Calculated properties

GGA-PBEsol run on tetragonal WCo₂Ni intermetallic (I-4m2) (remark: another spin order may be lower) finished: net moment = 1.01 μB per formula unit
GGA-PBEsol run on RuPd8 (I4/mmm) finished: net moment = 3.37 μB per formula unit
r²SCAN run on orthorhombic HoRu₂SiC (Cmcm) (remark: 4f moments left out) finished: net moment = 0.00 μB per formula unit
r²SCAN run on hexagonal CeAuSn intermetallic (P6₃mc) finished: net moment = 0.00 μB per formula unit
r²SCAN run on monoclinic strontium magnesium vanadium oxide Sr₁₁MgV₂₄O₇₂ (Pm) finished: net moment = 0.00 μB per formula unit
GGA-PBEsol run on tetragonal iron nickel copper nitride FeNi₂CuN (P4/mmm) (remark: other calculations of this phase find no net moment) finished: net moment = 2.87 μB per formula unit
HSE run on Ag2BeSiSe4 (I-4) finished: net moment = 0.00 μB per formula unit
r2SCAN+U+rVV10 run on tetragonal rubidium vanadium oxide RbVO₂ (I-42d) finished: net moment = 2.0 μB per formula unit
PBE+D3 run on green phase Er211 (remark: in its own antiferromagnetic order; 4f moments left out) finished: net moment = 0.00 μB per formula unit
GGA-PBEsol run on rhombohedral cobalt tin bromide CoSnBr₆ (R-3) (remark: another spin order may be lower) finished: net moment = 3.00 μB per formula unit
LDA+U run on cubic PbVO₃ (Pm-3m) finished: net moment = 1.0 μB per formula unit
r²SCAN run on YTi2O4 (Cmcm) finished: net moment = 0.00 μB per formula unit
GGA-PBE run on rhombohedral sodium hexafluoroantimonate (R-3) finished: net moment = 0.00 μB per formula unit
r²SCAN run on tetragonal Mg₂RhIn₅ intermetallic (P4/mmm) (remark: the magnetic order is undecided) finished: net moment = 0.22 μB per formula unit
GGA-PBE run on Na4TaO4Cl (C2/c) finished: net moment = 0.00 μB per formula unit
r²SCAN run on monoclinic strontium scandium selenide Sr₂Sc₂Se₅ (C2/c) finished: net moment = 0.00 μB per formula unit
r2SCAN+rVV10 run on tetragonal Na₅LiBi₂ intermetallic (P4/nmm) finished: net moment = 0.00 μB per formula unit
r2SCAN+rVV10 run on NiSe4 (P21) finished: net moment = 0.00 μB per formula unit
r²SCAN run on orthorhombic Mo₃Co₃Pt₂ intermetallic (Pmm2) (remark: another spin order may be lower) finished: net moment = 5.53 μB per formula unit
r²SCAN run on MnCoGa (I4mm) finished: net moment = 5.00 μB per formula unit
N12 run on U2Ir2Sn (P4/mbm) (remark: other calculations of this phase find no net moment) finished: net moment = 2.10 μB per formula unit
r2SCAN+rVV10 run on cubic rubidium thallium lutetium bromide Rb₂TlLuBr₆ (Fm-3m) finished: net moment = 0.00 μB per formula unit
r2SCAN+U run on CuNiCr2O6 (R3) finished: net moment = 1.0 μB per formula unit
r²SCAN run on rhombohedral zinc nitride Zn₅N₃ (R-3) finished: net moment = 0.00 μB per formula unit